When Li$_{2}$BaAs$_{2}$ (I4/mmm) (temperature: 600) is calculated with self-consistent phonons (a learned potential corrected by r²SCAN, on DFT's structure as the potential relaxed it when warm), the vibrational entropy at 600 K from SCPH with an r2SCAN-corrected machine-learning potential is 244.5 J/(mol K) and the SCPH stabilisation temperature with a machine-learned force field corrected to the r2SCAN level is 0.0 K.

When trigonal trimagnesium diantimonide (Mg3Sb2) (temperature: 600) is calculated with self-consistent phonons (a learned potential corrected by r²SCAN, on DFT's structure as the potential relaxed it when warm), the vibrational entropy at 600 K from SCPH with an r2SCAN-corrected machine-learning potential is 267.0 J/(mol K) and the SCPH stabilisation temperature with a machine-learned force field corrected to the r2SCAN level is 0.0 K.